Ti3Co3IrAl [C2221]; DFT (LDA) (remark: doubtful: the smearing may have much effect on the result; another spin order may be lower); magnetic moment: 1.50 μB/formula unit
Mn3Ni [P4/mmm]; DFT-r2SCAN (remark: the magnetic order is undecided); magnetic moment: 4.75 μB/formula unit
L21 YPd2Sn; DFT-PBE; magnetic moment: 0.00 μB/formula unit
Zr2I3Cl [Pmn21]; r²SCAN+rVV10; total spin moment per formula unit: 0.00 μB
Mn4Pd8MgGaBi2 [C2/m]; DFT-PBEsol (remark: another spin order may be lower); total magnetic moment: 17.35 μB per formula unit
Eu3SrF4Br4 [P4mm]; PBE+U (remark: another spin order may be lower); magnetic moment per formula unit: 21.0 μB
Cs2TlCrF6 [Fm-3m]; DFT-r2SCAN (remark: the magnetic order is undecided); total magnetic moment: 0.00 μB/formula unit
CON6 (carbonyl azide) [Pnma]; r²SCAN+rVV10; total spin moment per formula unit: 0.00 μB
RhBi2 [Fm-3m]; r²SCAN+D3; magnetic moment per formula unit: 0.00 μB
Hg3TeS2 [C2]; r²SCAN+rVV10; total spin moment: 0.00 μB/formula unit
Mn2FePtPd8 [Cm]; DFT-HSE06 (remark: another spin order may be lower); total spin moment: 14.88 μB/formula unit
MoV3O8 [Cm]; DFT-HSE06 (remark: another spin order may be lower); total spin moment per formula unit: 5.00 μB
Sc4TiAsTe2 [P2/m]; DFT-HSE06 (remark: not the ground state); total magnetic moment: 2.97 μB per formula unit
MnS2 (manganese disulphide) [R-3m]; PBEsol+SOC (remark: other calculations of this phase find no net moment); net magnetic moment: 2.95 μB per formula unit
NbPtSn [F-43m]; DFT-r2SCAN; total magnetic moment per formula unit: 1.0 μB
La2Sc3S6 [C2/m]; r²SCAN+rVV10; net moment per formula unit: 0.00 μB
O'3-NaNiO2 [C2/m]; RPBE (remark: in its own antiferromagnetic order); magnetic moment: 0.00 μB per formula unit
Ba8Bi8AtCl39 [P2]; HSEsol; total spin moment: 0.00 μB/formula unit
Cu2Mg7O9 [I4/mmm]; r²SCAN+U (remark: the magnetic order is undecided); net magnetic moment: 0.00 μB/formula unit
CuCrO4 (cupric chromate) [Cmcm]; r²SCAN+U; net moment: 0.00 μB/formula unit
MgAl4VO8 [R3m]; r²SCAN+U; magnetic moment: 0.00 μB/formula unit
NiNb2F12 [R-3]; r²SCAN+U+rVV10 (remark: the magnetic order is undecided); net magnetic moment: 2.00 μB per formula unit
MnPt4Fe5 [P4/m]; optB88-vdW (remark: another spin order may be lower); net moment: 18.31 μB per formula unit
Fr2KCuF6 [Fm-3m]; DFT-r2SCAN; net magnetic moment: 0.00 μB per formula unit